Computed values

amorphous InGaZnO4, Ta on Ga's site, mean over sites; HSE06 hybrid DFT (remark: this method failed its lab check; a learned potential made the glass; often metastable); transition level above valence band (+2/0): 3.19 eV; transition level below conduction band (+2/0): -0.44 eV